Computed values

compound & symmetry & method & result \\
\hline
ZrIrPt₂ & P4/mmm, No. 123 & r²SCAN & field gradient Vzz (Zr) 1.22 ×10²¹ V/m²; field gradient's asymmetry (Zr) 0.00; quadrupole coupling size (Zr) 5.18 MHz; highest NQR line (Zr) 1.56 MHz \\
TaSn₂ & Fddd, No. 70 & r²SCAN & field gradient Vzz (Ta) -28.9 ×10²¹ V/m²; field gradient's asymmetry (Ta) 0.10; quadrupole coupling size (Ta) 2211 MHz; highest NQR line (Ta) 473 MHz \\
RbMnP₃O₉ & Pnma, No. 62 & r2SCAN+U & field gradient Vzz (Rb) 3.58 ×10²¹ V/m²; field gradient's asymmetry (Rb) 0.83; quadrupole coupling size (Rb) 11.6 MHz; highest NQR line (Rb) 6.41 MHz; field gradient Vzz (Mn) -0.69 ×10²¹ V/m²; field gradient's asymmetry (Mn) 0.71 \\
LaCuSnSe₂S & Cmcm, No. 63 & r²SCAN & field gradient Vzz (S) -6.66 ×10²¹ V/m²; field gradient's asymmetry (S) 0.86; quadrupole coupling size (S) 11.2 MHz; highest NQR line (S) 6.24 MHz \\
ZrAuZn & P6̄2m, No. 189 & r²SCAN & field gradient Vzz (Zr) 3.65 ×10²¹ V/m²; field gradient's asymmetry (Zr) 0.43; quadrupole coupling size (Zr) 15.5 MHz; highest NQR line (Zr) 4.50 MHz; field gradient Vzz (Zn) -2.13 ×10²¹ V/m²; field gradient's asymmetry (Zn) 0.79 \\
La₂YAg₃ & P4/mmm, No. 123 & r²SCAN & field gradient Vzz (La) -3.93 ×10²¹ V/m²; field gradient's asymmetry (La) 0.00; quadrupole coupling size (La) 19.6 MHz; highest NQR line (La) 4.19 MHz; field gradient Vzz (Y) 2.99 ×10²¹ V/m²; field gradient's asymmetry (Y) 0.00 \\
CdAu₂F₈ & P4/mcc, No. 124 & r²SCAN & field gradient Vzz (Cd) 2.17 ×10²¹ V/m²; field gradient's asymmetry (Cd) 0.00; field gradient Vzz (F) 22.1 ×10²¹ V/m²; field gradient's asymmetry (F) 0.17 \\
Mg₄SnN₄ & P1̄, No. 2 & r²SCAN & field gradient Vzz (Sn) -12.7 ×10²¹ V/m²; field gradient's asymmetry (Sn) 0.41 \\